First-principles data

1. rhombohedral CrSbF6 (space group #148): r2SCAN meta-GGA unit cell volume (hexagonal axes, Z = 3) 340.2 Å³, volume per atom 14.17 Å³
2. LiBaF3 (space group Pm-3m): DFT (PBE) unit cell volume (Z = 1) 65.70 Å³